Compound & Space group & Case & Functional & Remark & Result & measured \\
\hline
orthorhombic BiInCa & Cmcm, no. 63 & - & r²SCAN+rVV10 & - & average partial charge on calcium by Bader partitioning 1.40 e; average partial charge on indium by Bader partitioning -0.04 e; average partial charge on bismuth by Bader partitioning -1.36 e & - \\
orthorhombic HgSnSe₂ & Pmmn, no. 59 & - & r2SCAN meta-GGA & - & density of electronic states g(E) within roughly 0.2 eV on either side of the Fermi level 0.035 states/eV per atom & - \\
orthorhombic HfNa₂Cs₂Se₄ & C222, no. 21 & - & HSE06+BSE & - & binding energy Eb of the lowest-energy direct exciton 1.266 eV; optical gap (lowest bright exciton) 2.691 eV & - \\
chalcopyrite CdSnP2 & I-42d & Sm on Cd's site, in the growth that favours it most & r²SCAN+rVV10 with HSE06 band edges & further charges may be stable & formation energy in the +1 charge state with the Fermi level at the valence band maximum 1.01 eV; formation energy in the 0 charge state with the Fermi level at the valence band maximum 2.20 eV & - \\
monoclinic Cu(HSeO₃)₂·2H₂O & P2₁/c, no. 14 & - & r²SCAN+U+rVV10 & - & Cu 3d electron count per atom (filled states) 9.2; occupied Cu 3d band center relative to the valence band maximum -3.13 eV; H 1s electron count per atom (filled states) 0.4; occupied H 1s band center relative to the valence band maximum -7.31 eV; Se 4p electron count per atom (filled states) 2.1; occupied Se 4p band center relative to the valence band maximum -5.17 eV & - \\
tetragonal SnHfO₄ & I4₁md, no. 109 & - & r2SCAN meta-GGA & - & highest polar LO phonon frequency 733 cm⁻¹ & - \\
monoclinic TiCsBr₃ & C2/m, no. 12 & - & r²SCAN+U+rVV10 & - & electron effective mass m* 23.00 m_0 & - \\
rhombohedral Mn₃TeO₆ & R3̄, no. 148 & - & HSE06 hybrid DFT & - & largest magnitude of the magnetisation integrated over one Mn-centred atomic sphere 4.20 μB & - \\
Mn3O2(BO3) & Pbam & - & r²SCAN+U & - & elastic constant C44 25.5 GPa; elastic constant C55 38.4 GPa; elastic constant C66 85.9 GPa & - \\
Rh2AuSn4 & R-3m & (10-11) surface, ending in Sn over Sn and Rh & r2SCAN meta-GGA & - & outward shift δz of outer Sn atoms with respect to mid-slab -0.35 Å & - \\
tetragonal ZnGeAs₂(110) deposited on cubic Ge(110) & - & - & r²SCAN+rVV10 with dielectric-dependent hybrid r²SCAN band edges & not checked against measurements & Ev(ZnGeAs₂) - Ev(Ge) -0.46 eV; Ec(ZnGeAs₂) - Ec(Ge) -0.10 eV & - \\
Na4Ni(P2O7)F2 & Imma & - & r²SCAN+U & - & compression modulus 58 GPa & - \\
hexagonal IrFe₃Nb₂ & P6₃/mmc, no. 194 & - & r2SCAN meta-GGA & - & reflectance dip wavelength 420 nm; dip reflectivity R_dip 54 % & - \\
Ca2Sn3O8 & P63mc & - & r2SCAN meta-GGA & - & largest longitudinal component of the piezoelectric stress tensor in any direction 0.35 C/m2; max. longitudinal piezo coefficient d 6.7 pC/N; maximum shear piezoelectric charge constant 8.6 pC/N; hydrostatic piezoelectric strain coefficient (magnitude) 0.8 pC/N; longitudinal piezoelectric g constant maximised over direction 89.3 mV m/N; highest thickness coupling coefficient k_t² 1.4 % & - \\
monoclinic Mo₂CaO₇ & P2₁, no. 4 & - & HSE06 hybrid DFT & - & calculated smallest direct gap 5.12 eV; calculated band-gap energy (incl. SOC) 5.08 eV & - \\
RbMnCl3 & Pm-3m & - & r²SCAN+U & - & shear modulus 19.2 GPa; modulus of elasticity in tension 48.7 GPa; Poisson's ratio σ 0.27; mass density 3.14 g/cm^3; bulk modulus B 35.1 GPa; Ranganathan–Ostoja-Starzewski anisotropy index 0.01 & RbMnCl3 (hexagonal, hexagonal BaTiO3 type, P63/mmc): density = 3.09 g/cm³ (pycnometry) \\
cubic GaAgRhIr & F4̄3m, no. 216 & - & r2SCAN meta-GGA & - & mass density 13.41 g/cm^3; average distance from each atom to its closest neighbor 2.669 Å; a-axis lattice constant 6.164 Å; mean bond length between the Ag site and its 8 nearest neighbours 2.669 Å & - \\
amorphous Y₂O₃-SiO₂ (molar ratio 70.9:29.1) & - & - & r²SCAN+rVV10 & a learned potential made the glass & constant-volume specific heat (harmonic approximation, 100 K) 0.201 J/(g K); constant-volume specific heat (harmonic approximation, 150 K) 0.305 J/(g K); constant-volume specific heat (harmonic approximation, 200 K) 0.381 J/(g K); constant-volume specific heat (harmonic approximation, 250 K) 0.435 J/(g K); constant-volume specific heat (harmonic approximation, 300 K) 0.474 J/(g K); constant-volume specific heat (harmonic approximation, 400 K) 0.525 J/(g K) & - \\
tetragonal Rb₂N₃I & P4/mbm, no. 127 & - & HSE06 hybrid DFT & - & calculated energy band gap 5.11 eV & - \\
monoclinic C₅H₈IN₃ & P2₁/c, no. 14 & - & r²SCAN+rVV10 & - & electron effective mass for density of states calculations 4.9 m_0; conduction-band effective DOS at room temperature 2.7e+20 cm^-3; energy distance from the lowest conduction band to the next 0.00 eV; valence-band hole effective mass 6.8 m_0; hole density-of-states effective mass 8.6 m_0; Nv at room temperature 6.3e+20 cm^-3 & - \\
monoclinic VCrCa₂O₆ & P2₁/c, no. 14 & - & r²SCANh & - & average volume per atom 10.5 Å^3/atom & - \\
Chevrel-phase Mo₃Te₄(101̄1)/orthorhombic Mo₂C(010) & - & - & r²SCAN+rVV10 & - & ideal work of separation 2.20 J m-2; shortest interatomic distance across the interface 2.73 Å; V_CPD 0.61 eV & - \\
CoNi3Cu8 & P-3m1 & - & EAM (force field) & - & ΘD (elastic) 389.3 K & - \\
rhombohedral Ni₂Se₃ & R3̄c, no. 167 & - & r2SCAN meta-GGA & - & maximum local spin magnetic moment μ_spin within a sphere 0.32 μB & - \\
CoAg & R-3m & -0.8% biaxial strain in the (0001) plane & PBEsol+DMFT & - & long-time d-shell moment in the paramagnet (maximum over sites) 1.427 μB; largest equal-time local magnetic moment of any d shell 1.796 μB; mass enhancement factor 5.245 & - \\
orthorhombic SnZn₂GeN₄ & Pmn2₁, no. 31 & - & r2SCAN meta-GGA & - & zinc electric field gradient (Vzz) -1.73 ×10²¹ V/m²; η of the EFG at Zn 0.66; magnitude of e²qQ/h at the Zn site 5.10 MHz; highest Zn NQR frequency 1.43 MHz; tin electric field gradient (Vzz) 4.17 ×10²¹ V/m²; η of the EFG at Sn 0.46 & - \\
SrAu2 & Imma & - & PBEsol+SOC & - & ρa(300 K) 10 μΩ·cm; 300 K resistivity in the b direction 19 μΩ·cm; electrical resistivity along the c axis at room temperature 13 μΩ·cm & - \\
antifluorite K2O & Fm-3m & - & r2SCAN meta-GGA & - & elastic constant C11 67.5 GPa; elastic constant C12 15.0 GPa; elastic constant C44 9.9 GPa & - \\
orthorhombic SbOF₃ & Immm, no. 71 & - & r²SCAN+rVV10 & - & E_exfol 25.8 meV/Å²; E_exfol/atom 79 meV per atom; monolayer IP 9.72 eV & - \\
NbV2O6 & P1 & - & r²SCAN+U & - & average partial charge on niobium by Bader partitioning 2.82 e; average partial charge on vanadium by Bader partitioning 2.10 e; average partial charge on oxygen by Bader partitioning -1.17 e & - \\
tetragonal Al₂Pd₅U & I4/mmm, no. 139 & - & r2SCAN meta-GGA & - & free-carrier plasma frequency 3.38 eV; root-mean-square Fermi velocity 3.28 ×10⁵ m/s; product of resistivity and mean free path 19.3 ×10⁻¹⁶ Ω m²; smallest intraband plasma frequency 2.60 eV; maximum plasma frequency 3.72 eV; resistivity scaling figure of merit ρλ for the best axis 15.5 ×10⁻¹⁶ Ω m² & - \\
hexagonal CSi₃ & P6̄m2, no. 187 & - & PET-MAD-S 1.6 (machine-learned potential) & - & lowest zone-center optical phonon frequency (negative if imaginary) 93.97 cm⁻¹ & - \\